Calculated properties

Crystal	Symmetry	System	observed	Functional	Remark	Result
HfPd6Pt	P4/mmm, No. 123	-	-	DFT-r2SCAN	-	volume per atom 15.4 Å^3/atom
CrCo2Al	Fm-3m, No. 225	+2% biaxial strain parallel to (001), zero out-of-plane strain	unstrained CrCo2Al (L2_1, Fm-3m): saturation moment per atom = 0.375 μB (polycrystal, annealed 1200 K, 24 h)	DFT-PBEsol	-	magnetic moment 0.75 μB per atom
NdYBr3	C2/m	-	-	DD-r2SCANH	4f levels left out	DD-r²SCANH direct–fundamental gap difference Eg,dir − Eg 0.11 eV
HfRhP	F-43m, No. 216	-	-	DFT (LDA)	-	lowest zone-centre optic mode frequency (negative when imaginary) 218.1 1/cm; signed birefringence (nε − nω) 0.000